{"formula": "monoclinic Cs3TmY2S6", "sg": "C2/m, #12", "xc": "r2SCAN+rVV10", "unit cell volume [Å³]": 679.7, "number of formula units Z": 2}
{"formula": "tetragonal Ir5Au", "sg": "P4/mmm, #123", "xc": "DFT-LDA", "unit cell volume [Å³]": 86.19, "number of formula units Z": 1, "volume per atom [Å³]": 14.36}
{"formula": "orthorhombic Ba2NiH6", "sg": "Cmce, #64", "xc": "r2SCAN meta-GGA", "unit cell volume (Z = 4) [Å³]": 492.8, "volume per atom [Å³]": 13.69}
{"formula": "orthorhombic Ti3N3IF2", "sg": "Pmmm, #47", "xc": "optB86b-vdW", "unit cell volume (9 atoms) [Å³]": 133.4, "volume per atom [Å³]": 14.82}
{"formula": "tetragonal LaPt2Sn2", "sg": "I4/mmm, #139", "xc": "GGA-PBEsol", "unit cell volume [Å³]": 223.5, "number of atoms in the cell": 10}
{"formula": "Sc6RuTeSe", "sg": "P-6", "xc": "GGA-PBEsol", "unit cell volume (9 atoms) [Å³]": 183.1}
{"formula": "hexagonal Pt2B", "sg": "P63/mmc, #194", "xc": "r2SCAN meta-GGA", "unit cell volume [Å³]": 76.68, "number of atoms in the cell": 6, "volume per atom [Å³]": 12.78}
{"formula": "kyanite (Al2SiO5)", "xc": "r2SCAN meta-GGA", "unit cell volume (Z = 4) [Å³]": 293.1}